Simulation summary

r²SCAN run on Bi2MoO6 [Aea2] finished: density = 7.99 g/cm³, energy above competing phases = -18 meV/atom, cohesive energy = 4.77 eV/atom; vs measured: Bi2MoO6 (γ'', orthorhombic, metastable): density = 7.85 g/cm³ (X-ray density)
r²SCAN run on Li7Mn2Fe7O16 [P1] finished: density = 3.75 g/cm³, energy above competing phases = 15 meV/atom, cohesive energy = 4.91 eV/atom
r²SCAN run on AgBS2 [I-42d] finished: density = 4.70 g/cm³
r²SCAN run on LiRhF4 [I41md] finished: density = 4.70 g/cm³, energy above competing phases = -6 meV/atom, cohesive energy = 4.04 eV/atom
r²SCAN run on LaAuSb [P63/mmc] finished: density = 9.32 g/cm³, energy above competing phases = 1 meV/atom, states at Fermi level = 0.04 per eV per atom
r²SCAN run on CoS [P42/mnm] finished: density = 4.08 g/cm³, cohesive energy = 4.29 eV/atom; vs measured: CoS (P63/mmc): cohesive energy = 805 kJ/mol, or 4.17 eV per atom (heats of formation); CoS (amorphous): density = 5.45 g/cm³
r²SCAN run on ThAs3N [P21/m] finished: density = 7.08 g/cm³, energy above competing phases = 87 meV/atom, cohesive energy = 4.71 eV/atom, states at Fermi level = 0.05 per eV per atom
r²SCAN run on VF3 [C2/c] finished: density = 3.09 g/cm³, cohesive energy = 5.07 eV/atom; vs measured: VF3 (R-3c): density = 3.36 g/cm³ (292 K, pycnometer), cohesive energy = 5.09 eV per atom (heats of formation)
r²SCAN run on ilmenite CdTiO3 [R-3] finished: density = 5.85 g/cm³, energy above competing phases = -27 meV/atom, cohesive energy = 5.40 eV/atom; vs measured: density = 5.8 g/cm³ (ilmenite)
r²SCAN run on LiZr2Cu4 [R-3m] finished: density = 6.89 g/cm³, cohesive energy = 4.15 eV/atom, states at Fermi level = 0.755 per eV per atom
r²SCAN run on ScNiGa2 [Cmcm] finished: density = 6.60 g/cm³, energy above competing phases = -44 meV/atom, cohesive energy = 4.28 eV/atom, states at Fermi level = 0.37 per eV per atom
r²SCAN run on LaNiPO [P4/nmm] finished: density = 6.13 g/cm³, energy above competing phases = -41 meV/atom, cohesive energy = 5.83 eV/atom, states at Fermi level = 0.33 per eV per atom
r2SCAN+rVV10 run on MnNbV2O6 [R3] finished: density = 5.31 g/cm³, energy above competing phases = 21 meV/atom, cohesive energy = 6.31 eV/atom
r2SCAN+U run on LiFeF6 [R-3] finished: density = 3.26 g/cm³, energy above competing phases = -45 meV/atom
r2SCAN+rVV10 run on Eu2Bi2S5 [P-3m1] finished: density = 6.30 g/cm³, cohesive energy = 4.13 eV/atom, states at Fermi level = 0.19 per eV per atom
r2SCAN+rVV10 run on CaGa2O4 [Pmmn] finished: density = 4.96 g/cm³, energy above competing phases = 29 meV/atom, cohesive energy = 5.31 eV/atom
r²SCAN run on FeTa3S6 [P6322] finished: density = 7.39 g/cm³, energy above competing phases = -12 meV/atom, cohesive energy = 5.79 eV/atom, states at Fermi level = 0.32 per eV per atom
PBE run on OH3Cl [R3m] finished: density = 1.24 g/cm³, energy above competing phases = -35 meV/atom, cohesive energy = 3.17 eV/atom
PBEsol run on Ti2InB [P63/mmc] finished: density = 5.816 g/cm³, mean distance to the nearest neighbour = 2.397 Å, lattice constant a = 3.190 Å, lattice constant c = 14.34 Å, mean distance from the B site to its 6 nearest neighbours = 2.184 Å
PBEsol run on ScMo2B6 [C2/m] finished: density = 6.32 g/cm³, states at Fermi level = 0.36 per eV per atom
r²SCAN run on ZrFeBe2 [R-3m], spin-paired calculation finished: density = 5.70 g/cm³, cohesive energy = 4.51 eV/atom, states at Fermi level = 0.66 per eV per atom
r²SCAN run on K2Pb2Si2O7 [P-3m1] finished: density = 5.19 g/cm³, energy above competing phases = -54 meV/atom, cohesive energy = 5.14 eV/atom
r²SCAN run on TlAlTe2 [I4/mcm] finished: density = 6.31 g/cm³, energy above competing phases = -84 meV/atom, cohesive energy = 3.12 eV/atom
r2SCAN+rVV10 run on CdTe finished: density = 5.75 g/cm³, energy above competing phases = -287 meV/atom, cohesive energy = 2.43 eV/atom; vs measured: density = 5.86 g/cm³ (300 K), cohesive energy = 2.06 eV per atom (heats of formation)